1. tetragonal EuTi$_2$Bi$_2$O [P4/mmm, no. 123]: DFT (r2SCAN) enthalpy of formation -1.34 eV atom⁻¹
2. triclinic Mg$_2$In [P$\bar{1}$, no. 2]: DFT (r2SCAN) hyperbolic window width 0.00 eV, ⟨ε$_2$^inter⟩ (800–2500 nm) 55
3. BaIn2Sn9 [R-3m]: DFT (r2SCAN) plasma energy 4.57 eV, v$_F$,rms 6.79 ×10⁵ m/s, figure of merit ρ$_{0λ}$ 17.0 ×10⁻¹⁶ Ω m², ω$_p$,min 4.41 eV, maximum plasma energy ħω_p 4.88 eV, ρλ along the most favorable axis 15.6 ×10⁻¹⁶ Ω m²
4. Ag2Ga2S3Te [C2], Sn substituting for Ga, 1 in 8: hybrid DFT (HSE06) calculated widest band gap in the vicinity of the Fermi level 0.958 eV, calculated occupied-unoccupied gap 0.000 eV
5. rhombohedral GeAs$_2$Se$_4$ [R$\bar{3}$m, no. 166], (10$\bar{1}$7) facet, Se-terminated, with GeAs$_2$Se$_2$ beneath: r²SCAN+rVV10 surface energy γ 0.31 J/m²
6. 2H-BaMnO$_3$ [P6$_3$/mmc, no. 194], (10$\bar{1}$0) facet, Ba-terminated, with O beneath: r²SCAN+U outward displacement of the outermost Ba atoms relative to the slab centre -0.23 Å
7. trigonal Y$_2$SiCl$_2$ [P$\bar{3}$m1, no. 164], T = 600 K: r²SCAN+rVV10 κ$_L$,a 5.2 W/m·K, κ$_{lat}$ (b axis) 5.2 W/m·K, c-axis lattice thermal conductivity 0.64 W/m·K
8. monoclinic Sr$_3$AlWN$_5$ [C2/c, no. 15]: DFT (r2SCAN) ρ$_{calc}$ 5.28 g/cm³, energy relative to competing phases 57 meV/atom, cohesive energy 5.30 eV atom⁻¹
9. hexagonal K$_5$AgP$_2$ [P6$_3$/mmc, no. 194]: r²SCAN+rVV10 enthalpy of formation -0.40 eV atom⁻¹
10. monoclinic SrN$_2$ [C2/c, no. 15]: DFT (r2SCAN) calculated band gap 0.00 eV
11. monoclinic Tm$_{26}$S$_{33}$ [Cm, no. 8], wavelength: 633, thickness: 10: DFT (r2SCAN) minimum plasma energy over polarizations 0.42 eV, ω$_p$,mid/ω$_p$,max (principal values) 0.98, photon-energy span of the optically clear window above the lowest-lying plasmon mode 1.22 eV, reflectivity at 633 nm 21 %, −ε′/ε″ (633 nm) 0.20, CIE 1976 lightness (L*) 35
12. rhombohedral ordered Mg$_{0.2}$Cd$_{0.8}$Te [R3m, no. 160]: PET-MAD-S 1.6 (machine-learned potential) cell volume per atom 34.9 Å3/atom
13. trigonal ordered Ga$_{0.5}$Al$_{0.5}$Sb$_{0.625}$As$_{0.375}$ [P3m1, no. 156]: PET-OMat-S (machine-learned potential) enthalpy of formation -0.21 eV atom⁻¹
14. trigonal Hg$_6$S$_5$Te [P3m1, no. 156]: Stillinger-Weber (force field) cell volume per atom 26.3 Å3/atom
15. amorphous P–Se (14 at.% P and 86 at.% Se): r²SCAN with HSE06's shift (remark: a learned potential made the glass) n(1550 nm) 2.770
16. SiGe (110)/Si$_3$Ge (112) [diamond structure (110)]: r²SCAN+rVV10 interface separation energy 3.32 J/m², shortest interatomic distance across the interface 2.35 Å, interface dipole potential 0.137 eV
17. cubic MgZnGe [F$\bar{4}$3m, no. 216]: PET-OMAD-S (machine-learned potential) lowest q = 0 optical phonon frequency ν$_{opt}$ (minus sign if imaginary) 172.2 1/cm
18. TmPS [Pnma], at 300 K: DFT (r2SCAN) phonon frequency below which 50% of the heat is carried 71 1/cm, phonon frequency below which 90% of the heat is carried 163 1/cm
19. tetragonal BaPtSn$_3$ [I4mm, no. 107]: DFT (r2SCAN) absorptive part of the interband relative permittivity at 0.5 eV 47, absorptive part of the interband relative permittivity at 0.75 eV 32, absorptive part of the interband relative permittivity at 1 eV 33, absorptive part of the interband relative permittivity at 1.25 eV 18, absorptive part of the interband relative permittivity at 1.5 eV 19, absorptive part of the interband relative permittivity at 2 eV 22
20. trigonal W$_3$S$_2$Se$_2$Te$_2$ [P3m1, no. 156], -3% biaxial (0001) strain at constant perpendicular cell length: HSE06+D3(BJ) calculated band gap 0.33 eV
21. B20 RhSi [P2$_1$3, no. 198], (1 1 0) facet, Si-terminated, with RhSi beneath: DFT (r2SCAN) scalar surface stress ½ Tr f (positive if tensile) 2.2 N/m
22. Mg6Ag5Al [Immm]: DFT (r2SCAN) shortest Mg–Ag bond length 2.83 Å, shortest Mg–Al bond length 2.90 Å
23. BaZn3V2O8(OH)2 [R-3m], electrons: r²SCAN + SOC 900 K Seebeck coefficient when doped to 1e+18 carriers per cubic centimeter -804 uV/K, 900 K Seebeck coefficient when doped to 1e+19 carriers per cubic centimeter -606 uV/K, 900 K Seebeck coefficient when doped to 1e+20 carriers per cubic centimeter -407 uV/K, 900 K Seebeck coefficient when doped to 1e+21 carriers per cubic centimeter -208 uV/K
24. triclinic C$_6$H$_{20}$CuN$_{10}$ [P$\bar{1}$, no. 2]: r²SCAN+rVV10 shifted to the HSE06 gap index of refraction at 589 nm along a principal axis tilted 50° from b 1.57, index of refraction at 589 nm for light polarized 39° from the c-axis 1.62, refractive index for 589 nm light polarised at an angle of 12° to the a-axis 1.94